DFT results

According to r2SCAN, the 155Gd Mössbauer effect in gadolinium dodecaboride (GdB12) (Fm-3m, cubic) has a Gd IS (vs. SmPd3 source) of 0.59 mm/s.
At the r2SCAN+U level, Ba1 F8 Pu2 (P-1, triclinic) shows a magnetic moment of 0.00 Bohr magnetons per atom.
According to r2SCAN, Ca2 Ir1 (I4/mcm, tetragonal) has a CIE L* of 70, a CIELAB a* of 3, a CIELAB yellow-blue coordinate b* of 2 and a colour coordinate C* (CIELAB) of 3.
According to r2SCAN, ordered Hf0.875Ti0.125O2 (P1, triclinic) has a Fröhlich electron-phonon coupling parameter for holes of 3.37, a hole polaron binding energy of 261 meV, a polaronic hole mass of 5.0 m₀ and an average ħω_LO of 74 meV.
According to r2SCAN, Ag1 Pd8 V2 (C2/m, monoclinic) has an average partial charge on vanadium by Bader partitioning of 1.24 e, an average partial charge on palladium by Bader partitioning of -0.32 e and an average partial charge on silver by Bader partitioning of 0.11 e.
At the r2SCAN+rVV10 with HSE06 band edges level, the interface between Pb (111) and CaWO4 (001) shows an n-type Schottky barrier of 1.09 eV.
According to r2SCAN, Cd1 Hg1 In4 Se8 (311) (F-43m, cubic) has a surface energy γ of 0.37 J/m².
According to r2SCAN, Al1 Cu1 Ir1 Zr1 (F-43m, cubic) has a cell volume per atom of 15.5 Å3/atom.